[r²SCAN] Hf3Ti2Pt3 (P63/mcm): mean Bader basin volume (Hf) = 15.5 Å³, mean Bader basin volume (Ti) = 10.1 Å³, mean Bader basin volume (Pt) = 25.7 Å³
[r²SCAN] YRhPdSb (P4/nmm): formation energy = -0.81 eV/atom
[r2SCAN+rVV10] AuAsO2 (C2), at a temperature of 300 K: median free path (heat carriers) = 14 nm, median speed (heat carriers) = 1.6 km/s, median lifetime (heat carriers) = 9.9 ps
[GGA-PBEsol] Ni2RuTaO6 (R3): density of states within about 0.2 eV of the Fermi level = 0.575 states/eV per atom, spin polarisation near the Fermi level = -81.48 %, largest spin moment on one atom = 1.369 μB